Task: estimate the r²SCAN+U result for V4HO4(PO4) (P4/n).
Answer: unit-cell volume 330.7 Å³ and number of atoms in the cell 28

Task: estimate the DFT-PBE result for Ca$_{2}$TeSe (P4/mmm, No. 123).
Answer: volume of the unit cell 119.3 Å³ and number of formula units Z 1

Q: What does DFT-r2SCAN give for Cd$_{2}$ZnSeTe$_{2}$ (P3m1, No. 156)?
A: The unit-cell volume (6 atoms) is 183.7 Å³.

Q: What does PBE+D3(BJ) give for MoSTe (P3m1, No. 156)?
A: The volume of the conventional unit cell (Z = 4) is 243.9 Å³.

Task: estimate the DFT-r2SCAN result for RbCaSb (P4/nmm, No. 129).
Answer: unit-cell volume 246.8 Å³, number of formula units Z 2 and volume per atom 41.13 Å³

Task: estimate the DFT-r2SCAN result for Sc$_{3}$Sn$_{7}$ (Cmmm, No. 65).
Answer: cell volume 474.8 Å³ and number of formula units Z 2

Task: estimate the DFT-r2SCAN result for Al$_{2}$VO$_{5}$ (Cmcm, No. 63).
Answer: conventional cell volume (Z = 4) 321.0 Å³

Task: estimate the PET-OMat-S (machine-learned potential) result for Fe10CoNi (P-1).
Answer: conventional cell volume 138.6 Å³, number of atoms in the cell 12 and volume per atom 11.55 Å³

Task: estimate the PBE+D3(BJ) result for ZrPtS2Se2 (P3m1).
Answer: unit cell volume 131.1 Å³, number of formula units Z 1 and volume per atom 21.85 Å³

Task: estimate the r²SCAN+rVV10 result for RuPdNi$_{2}$ (P4/mmm, No. 123) (remark: doubtful: a missing or small moment may come from starting with too little spin, or none).
Answer: conventional cell volume 48.98 Å³ and number of formula units Z 1

Q: What does PET-OMAD-S (machine-learned potential) give for CaAuO2 (C2/m)?
A: The volume of the unit cell is 220.1 Å³, the number of formula units Z is 4 and the volume per atom is 13.76 Å³.

Q: What does PET-OMat-S (machine-learned potential) give for SrEuPt2Ge6 (Amm2)?
A: The volume of the unit cell (20 atoms) is 417.0 Å³.

Q: What does SCAN give for zinc-blende AlP (F-43m)?
A: The volume of the unit cell is 163.5 Å³ and the number of atoms in the cell is 8.

Q: What does DFT-HSE06 give for MgRuAl (Amm2, No. 38)?
A: The conventional cell volume (12 atoms) is 177.0 Å³.

Q: What does vdW-DF-cx give for ZrPd2In (P4/mmm)?
A: The conventional cell volume is 72.69 Å³ and the number of formula units Z is 1.

Q: What does DFT-r2SCAN give for Rb$_{2}$In$_{5}$As (P4/nmm, No. 129)?
A: The volume of the conventional unit cell (16 atoms) is 504.8 Å³ and the volume per atom is 31.55 Å³.